Simulation summary

SrS(100) (Fm-3m) on SrZn2As2(10-11) (P-3m1) was studied in r2SCAN+rVV10, where its W_sep equals 0.796 J/m^2, its closest atomic contact across the interface equals 2.53 angstrom and its dipole-induced potential shift at the interface equals -1.01 eV.
La3Ni6Rh2Pt in R-3m was studied in r2SCAN, where its La 5d partial density of states at the Fermi level per eV per La atom equals 0.37, its La 4f partial density of states at the Fermi level per eV per La atom equals 0.046, its Ni 3d partial density of states at the Fermi level per eV per Ni atom equals 0.57, its Rh 4d partial density of states at the Fermi level per eV per Rh atom equals 1.05 and its Pt 5d partial density of states at the Fermi level per eV per Pt atom equals 0.19.
Within r2SCAN+U, BaMnSnF6 in P3 is found to have a size of the spin moment per manganese atom with spin-orbit interaction included of 4.21 μB.
A randomly mixed alloy of Sc2Te1.125S1.875 in No. 70 was studied in r2SCAN+rVV10, where its heat of mixing equals 50.9 meV atom⁻¹, its interaction parameter Ω equals 0.362 eV per shared site, its theoretical density equals 4.03 g/cm^3 and its excess volume relative to Vegard's law equals 0.6 %.
Within r2SCAN, Ba4SrSn3O12 in No. 229 is found to have a ħω_p (intraband, unscreened) of 1.31 eV, a lowest volume plasmon energy Ep of 1.07 eV, an optical transparency window width ΔE above the plasmon of 0.00 eV, a solar absorptance αs (opaque) of 86 %, a visible light transmittance of a 10 nm film of 96 % and an average interband dielectric loss factor ε″ over the 800–2500 nm band of 2.2.
Within r2SCAN, Y2Al3Si2 in No. 12 is found to have a Vzz(Y) of -2.48 ×10²¹ V/m², a η of the EFG at Y of 0.69, a Vzz(Si) of 2.02 ×10²¹ V/m² and a η of the EFG at Si of 0.60.
Within r2SCAN+rVV10 with HSE06 band edges, ZrO2(001) (P4_2/nmc) contacted by Pt2Si(101) (I4/mmm) (remark: this method failed a lab check: a barrier's change between two metals on one substrate) is found to have an electron barrier height of 1.15 eV and a hole barrier height of 4.54 eV.
The (F_O + Ge_La) complex in A-La2O3 was studied in PBE0, where its pair binding energy (F_O^• + Ge_La^• → (F_O-Ge_La)^••, > 0 is attractive) equals 0.26 eV, its pair binding energy (F_O^• + Ge_La′ → (F_O-Ge_La)^×, > 0 is attractive) equals 0.40 eV and its pair binding energy (F_O′ + Ge_La′′′ → (F_O-Ge_La)′′′′, > 0 is attractive) equals 1.74 eV.
Within r2SCAN+rVV10, Ir(110) (Fm-3m) on InGaN2(100) (Pmc2_1) [wurtzite (11-20)] (remark: this method failed a lab check: work of separation) is found to have a W_sep of 2.92 J/m^2.
Within HSE06+D3(BJ), a 2D sheet of TaSn2S6 in No. 12 (thickness of 2 layers) is found to have a density of states N(E) averaged over approximately EF ± 0.2 eV of 0.145 states/eV per atom.
Within MACE-MPA-0 (machine-learned potential), Au2AsBi in No. 122 is found to have a V/N of 25.3 A^3/atom.
Within r2SCAN, LiCdPaS4 in No. 74 is found to have an electron effective mass of 7.90 mₑ.
K2SrIn in No. 123 was studied in PBEsol, where its lowest q = 0 optical phonon frequency ν_opt (minus sign if imaginary) equals 31.89 cm^-1.
Sc2Pd4GaSi in Amm2 was studied in r2SCAN, where its R at λ = 450 nm equals 45 %, its R at λ = 550 nm equals 49 %, its R at λ = 633 nm equals 51 % and its R at λ = 650 nm equals 52 %.
Within r2SCAN, ordered Mg0.4Hg0.6Te in No. 119 is found to have a K0 of 39 GPa.
Sc3Zr2Ag3 in Immm was studied in r2SCAN, where its computed band gap equals 0.00 eV.